DFT results

crystal	symmetry	case	method	remark	result
TiP2	Pnma	electrons	r2SCAN + spin-orbit coupling	The undoped crystal's own electrons and holes change the coefficient by 10 μV/K or more up to 10²¹ per cm³ at 300 K, up to 10²¹ at 600 K and up to 10²¹ at 900 K, and the second set's often at heavier doping and lower temperature too. Those values hang on the overlap, and on giving electrons and holes the same relaxation time. r2SCAN can close a real gap	Seebeck coefficient α for a doping density of 1e+18/cm³ at 900 K -26 uV/K; Seebeck coefficient α for a doping density of 1e+19/cm³ at 900 K -26 uV/K; Seebeck coefficient α for a doping density of 1e+20/cm³ at 900 K -28 uV/K; Seebeck coefficient α for a doping density of 1e+21/cm³ at 900 K -38 uV/K
In3AlSb4	I-42m	holes	HSE06 + spin-orbit coupling	-	Seebeck coefficient α for a doping density of 1e+18/cm³ at 900 K 424 uV/K; Seebeck coefficient α for a doping density of 1e+19/cm³ at 900 K 369 uV/K; Seebeck coefficient α for a doping density of 1e+20/cm³ at 900 K 189 uV/K; Seebeck coefficient α for a doping density of 1e+21/cm³ at 900 K 75 uV/K
BaZnP2O7 (barium zinc pyrophosphate)	P-1	electrons	r2SCAN + spin-orbit coupling	-	Seebeck coefficient α for a doping density of 1e+18/cm³ at 900 K -561 uV/K; Seebeck coefficient α for a doping density of 1e+19/cm³ at 900 K -364 uV/K; Seebeck coefficient α for a doping density of 1e+20/cm³ at 900 K -178 uV/K
FeSi-type RhSn	-	holes	HSE06 + spin-orbit coupling	-	Seebeck coefficient α for a doping density of 1e+18/cm³ at 900 K 40 uV/K; Seebeck coefficient α for a doping density of 1e+19/cm³ at 900 K 41 uV/K; Seebeck coefficient α for a doping density of 1e+20/cm³ at 900 K 44 uV/K; Seebeck coefficient α for a doping density of 1e+21/cm³ at 900 K 60 uV/K
ordered Ba0.25Sr0.75O	Cmmm	holes	r2SCAN + spin-orbit coupling	-	Seebeck coefficient α for a doping density of 1e+18/cm³ at 900 K 864 uV/K; Seebeck coefficient α for a doping density of 1e+19/cm³ at 900 K 666 uV/K; Seebeck coefficient α for a doping density of 1e+20/cm³ at 900 K 468 uV/K; Seebeck coefficient α for a doping density of 1e+21/cm³ at 900 K 276 uV/K
Ba3YRhO6	R-3c	holes	r2SCAN + spin-orbit coupling	The holes are so heavy that they may hop rather than move in bands, which the calculation assumes	Seebeck coefficient α for a doping density of 1e+18/cm³ at 900 K 873 uV/K; Seebeck coefficient α for a doping density of 1e+19/cm³ at 900 K 675 uV/K; Seebeck coefficient α for a doping density of 1e+20/cm³ at 900 K 476 uV/K; Seebeck coefficient α for a doping density of 1e+21/cm³ at 900 K 279 uV/K
CsCl-type barium telluride	-	holes	r2SCAN + spin-orbit coupling	The undoped crystal's own electrons and holes change the coefficient by 10 μV/K or more up to 10¹⁸ per cm³ at 900 K, and the second set's often at heavier doping and lower temperature too. Those values hang on the gap, and on giving electrons and holes the same relaxation time. r2SCAN usually makes a gap too narrow. HSE06 gives these bands a gap of 1.42 eV	Seebeck coefficient α for a doping density of 1e+18/cm³ at 900 K 660 uV/K; Seebeck coefficient α for a doping density of 1e+19/cm³ at 900 K 478 uV/K; Seebeck coefficient α for a doping density of 1e+20/cm³ at 900 K 287 uV/K; Seebeck coefficient α for a doping density of 1e+21/cm³ at 900 K 133 uV/K
BeZnSi2As4	I-4	holes	HSE06 + spin-orbit coupling	-	Seebeck coefficient α for a doping density of 1e+18/cm³ at 900 K 645 uV/K; Seebeck coefficient α for a doping density of 1e+19/cm³ at 900 K 448 uV/K; Seebeck coefficient α for a doping density of 1e+20/cm³ at 900 K 260 uV/K; Seebeck coefficient α for a doping density of 1e+21/cm³ at 900 K 115 uV/K
Ta2Co2AlSb	I-42d	electrons	r2SCAN + spin-orbit coupling	The undoped crystal's own electrons and holes change the coefficient by 10 μV/K or more up to 10¹⁸ per cm³ at 900 K, and the second set's often at heavier doping and lower temperature too. Those values hang on the gap, and on giving electrons and holes the same relaxation time. HSE06 gives these bands a gap of 1.31 eV	Seebeck coefficient α for a doping density of 1e+18/cm³ at 900 K -527 uV/K; Seebeck coefficient α for a doping density of 1e+19/cm³ at 900 K -555 uV/K; Seebeck coefficient α for a doping density of 1e+20/cm³ at 900 K -363 uV/K; Seebeck coefficient α for a doping density of 1e+21/cm³ at 900 K -184 uV/K
BiP3O9	C2221	electrons	r2SCAN + spin-orbit coupling	-	Seebeck coefficient α for a doping density of 1e+18/cm³ at 900 K -779 uV/K; Seebeck coefficient α for a doping density of 1e+19/cm³ at 900 K -580 uV/K; Seebeck coefficient α for a doping density of 1e+20/cm³ at 900 K -382 uV/K; Seebeck coefficient α for a doping density of 1e+21/cm³ at 900 K -183 uV/K
Li5TaO5	C2/c	electrons	HSE06 + spin-orbit coupling	-	Seebeck coefficient α for a doping density of 1e+18/cm³ at 900 K -602 uV/K; Seebeck coefficient α for a doping density of 1e+19/cm³ at 900 K -405 uV/K; Seebeck coefficient α for a doping density of 1e+20/cm³ at 900 K -214 uV/K; Seebeck coefficient α for a doping density of 1e+21/cm³ at 900 K -71 uV/K
Ba2DyBiO6	Fm-3m	electrons	r2SCAN + spin-orbit coupling	-	Seebeck coefficient α for a doping density of 1e+18/cm³ at 900 K -652 uV/K; Seebeck coefficient α for a doping density of 1e+19/cm³ at 900 K -454 uV/K; Seebeck coefficient α for a doping density of 1e+20/cm³ at 900 K -261 uV/K; Seebeck coefficient α for a doping density of 1e+21/cm³ at 900 K -98 uV/K
Ba3Sn2	P43212	holes	r2SCAN + spin-orbit coupling	The undoped crystal's own electrons and holes change the coefficient by 10 μV/K or more up to 10¹⁹ per cm³ at 600 K and up to 10²⁰ at 900 K, and the second set's often at heavier doping and lower temperature too. Those values, of which some even have their sign reversed, hang on the gap, and on giving electrons and holes the same relaxation time. r2SCAN usually makes a gap too narrow. HSE06 gives these bands a gap of 0.71 eV	Seebeck coefficient α for a doping density of 1e+18/cm³ at 900 K -97 uV/K; Seebeck coefficient α for a doping density of 1e+20/cm³ at 900 K 293 uV/K; Seebeck coefficient α for a doping density of 1e+21/cm³ at 900 K 163 uV/K
ScSbTe3	Pnma	electrons	HSE06 + spin-orbit coupling	-	Seebeck coefficient α for a doping density of 1e+18/cm³ at 900 K -492 uV/K; Seebeck coefficient α for a doping density of 1e+19/cm³ at 900 K -419 uV/K; Seebeck coefficient α for a doping density of 1e+20/cm³ at 900 K -224 uV/K; Seebeck coefficient α for a doping density of 1e+21/cm³ at 900 K -56 uV/K
SrAu2F8	I422	electrons	HSE06 + spin-orbit coupling	-	Seebeck coefficient α for a doping density of 1e+18/cm³ at 900 K -812 uV/K; Seebeck coefficient α for a doping density of 1e+19/cm³ at 900 K -614 uV/K; Seebeck coefficient α for a doping density of 1e+20/cm³ at 900 K -415 uV/K; Seebeck coefficient α for a doping density of 1e+21/cm³ at 900 K -217 uV/K
Rb2PaF7	C2/c	electrons	HSE06 + spin-orbit coupling	The electrons are so heavy that they may hop rather than move in bands, which the calculation assumes	Seebeck coefficient α for a doping density of 1e+18/cm³ at 900 K -890 uV/K; Seebeck coefficient α for a doping density of 1e+19/cm³ at 900 K -692 uV/K; Seebeck coefficient α for a doping density of 1e+20/cm³ at 900 K -493 uV/K; Seebeck coefficient α for a doping density of 1e+21/cm³ at 900 K -294 uV/K
ZnBeS2	Pna21	electrons	HSE06 + spin-orbit coupling	-	Seebeck coefficient α for a doping density of 1e+18/cm³ at 900 K -736 uV/K; Seebeck coefficient α for a doping density of 1e+19/cm³ at 900 K -538 uV/K; Seebeck coefficient α for a doping density of 1e+20/cm³ at 900 K -342 uV/K; Seebeck coefficient α for a doping density of 1e+21/cm³ at 900 K -160 uV/K
SbSiTe3	R-3	electrons	r2SCAN + spin-orbit coupling	The undoped crystal's own electrons and holes change the coefficient by 10 μV/K or more up to 10¹⁸ per cm³ at 600 K and up to 10¹⁹ at 900 K, and the second set's often at heavier doping and lower temperature too. Those values hang on the gap, and on giving electrons and holes the same relaxation time. r2SCAN usually makes a gap too narrow. HSE06 gives these bands a gap of 0.66 eV	Seebeck coefficient α for a doping density of 1e+18/cm³ at 900 K -170 uV/K; Seebeck coefficient α for a doping density of 1e+19/cm³ at 900 K -341 uV/K; Seebeck coefficient α for a doping density of 1e+20/cm³ at 900 K -221 uV/K; Seebeck coefficient α for a doping density of 1e+21/cm³ at 900 K -97 uV/K
BaSn2O3	C2/c	holes	HSE06 + spin-orbit coupling	-	Seebeck coefficient α for a doping density of 1e+18/cm³ at 900 K 661 uV/K; Seebeck coefficient α for a doping density of 1e+19/cm³ at 900 K 462 uV/K; Seebeck coefficient α for a doping density of 1e+20/cm³ at 900 K 266 uV/K; Seebeck coefficient α for a doping density of 1e+21/cm³ at 900 K 92 uV/K
Sc3AsTe3	P21/m	holes	r2SCAN + spin-orbit coupling	The undoped crystal's own electrons and holes change the coefficient by 10 μV/K or more up to 10²⁰ per cm³ at 300 K, up to 10²¹ at 600 K and up to 10²¹ at 900 K, and the second set's often at heavier doping and lower temperature too. Those values, of which some even have their sign reversed, hang on the overlap, and on giving electrons and holes the same relaxation time. r2SCAN can close a real gap	Seebeck coefficient α for a doping density of 1e+18/cm³ at 900 K -22 uV/K; Seebeck coefficient α for a doping density of 1e+19/cm³ at 900 K -22 uV/K; Seebeck coefficient α for a doping density of 1e+20/cm³ at 900 K -17 uV/K; Seebeck coefficient α for a doping density of 1e+21/cm³ at 900 K 14 uV/K
Cd4SiS6	Cc	electrons	HSE06 + spin-orbit coupling	-	Seebeck coefficient α for a doping density of 1e+18/cm³ at 900 K -449 uV/K; Seebeck coefficient α for a doping density of 1e+19/cm³ at 900 K -256 uV/K; Seebeck coefficient α for a doping density of 1e+20/cm³ at 900 K -100 uV/K
KY(BH4)4 (potassium yttrium borohydride)	Cmcm	electrons	r2SCAN + spin-orbit coupling	-	Seebeck coefficient α for a doping density of 1e+18/cm³ at 900 K -731 uV/K; Seebeck coefficient α for a doping density of 1e+19/cm³ at 900 K -533 uV/K; Seebeck coefficient α for a doping density of 1e+20/cm³ at 900 K -335 uV/K; Seebeck coefficient α for a doping density of 1e+21/cm³ at 900 K -141 uV/K
Hf2ZrPt4Sb4	I-42m	electrons	HSE06 + spin-orbit coupling	-	Seebeck coefficient α for a doping density of 1e+18/cm³ at 900 K -711 uV/K; Seebeck coefficient α for a doping density of 1e+19/cm³ at 900 K -516 uV/K; Seebeck coefficient α for a doping density of 1e+20/cm³ at 900 K -326 uV/K; Seebeck coefficient α for a doping density of 1e+21/cm³ at 900 K -157 uV/K
cubic calcium titanate	-	electrons	HSE06 + spin-orbit coupling	-	Seebeck coefficient α for a doping density of 1e+18/cm³ at 900 K -739 uV/K; Seebeck coefficient α for a doping density of 1e+19/cm³ at 900 K -541 uV/K; Seebeck coefficient α for a doping density of 1e+20/cm³ at 900 K -344 uV/K; Seebeck coefficient α for a doping density of 1e+21/cm³ at 900 K -162 uV/K
AgCd2InS4	I-42m	electrons	r2SCAN + spin-orbit coupling	-	Seebeck coefficient α for a doping density of 1e+18/cm³ at 900 K -402 uV/K; Seebeck coefficient α for a doping density of 1e+19/cm³ at 900 K -215 uV/K; Seebeck coefficient α for a doping density of 1e+20/cm³ at 900 K -79 uV/K
Na2Se2 (sodium diselenide)	P63/mmc	electrons	HSE06 + spin-orbit coupling	-	Seebeck coefficient α for a doping density of 1e+18/cm³ at 900 K -525 uV/K; Seebeck coefficient α for a doping density of 1e+19/cm³ at 900 K -330 uV/K; Seebeck coefficient α for a doping density of 1e+20/cm³ at 900 K -160 uV/K
Ba2Pb	Pnma	electrons	HSE06 + spin-orbit coupling	-	Seebeck coefficient α for a doping density of 1e+18/cm³ at 900 K -145 uV/K; Seebeck coefficient α for a doping density of 1e+19/cm³ at 900 K -188 uV/K; Seebeck coefficient α for a doping density of 1e+20/cm³ at 900 K -179 uV/K; Seebeck coefficient α for a doping density of 1e+21/cm³ at 900 K -83 uV/K
SrNbVO6	P3	holes	r2SCAN + spin-orbit coupling	-	Seebeck coefficient α for a doping density of 1e+18/cm³ at 900 K 904 uV/K; Seebeck coefficient α for a doping density of 1e+19/cm³ at 900 K 706 uV/K; Seebeck coefficient α for a doping density of 1e+20/cm³ at 900 K 507 uV/K; Seebeck coefficient α for a doping density of 1e+21/cm³ at 900 K 309 uV/K
luzonite-type In0.75Ga0.25As	P-43m	electrons	HSE06 + spin-orbit coupling	-	Seebeck coefficient α for a doping density of 1e+18/cm³ at 900 K -214 uV/K; Seebeck coefficient α for a doping density of 1e+19/cm³ at 900 K -104 uV/K
spinel MgSc2Se4	Fd-3m	holes	HSE06 + spin-orbit coupling	-	Seebeck coefficient α for a doping density of 1e+18/cm³ at 900 K 656 uV/K; Seebeck coefficient α for a doping density of 1e+19/cm³ at 900 K 458 uV/K; Seebeck coefficient α for a doping density of 1e+20/cm³ at 900 K 264 uV/K; Seebeck coefficient α for a doping density of 1e+21/cm³ at 900 K 105 uV/K
Ba2V2O7 (barium pyrovanadate)	C2/m	holes	HSE06 + spin-orbit coupling	-	Seebeck coefficient α for a doping density of 1e+18/cm³ at 900 K 830 uV/K; Seebeck coefficient α for a doping density of 1e+19/cm³ at 900 K 632 uV/K; Seebeck coefficient α for a doping density of 1e+20/cm³ at 900 K 434 uV/K; Seebeck coefficient α for a doping density of 1e+21/cm³ at 900 K 239 uV/K
AuAsO4	C2/c	holes	r2SCAN + spin-orbit coupling	-	Seebeck coefficient α for a doping density of 1e+18/cm³ at 900 K 827 uV/K; Seebeck coefficient α for a doping density of 1e+19/cm³ at 900 K 628 uV/K; Seebeck coefficient α for a doping density of 1e+20/cm³ at 900 K 430 uV/K; Seebeck coefficient α for a doping density of 1e+21/cm³ at 900 K 231 uV/K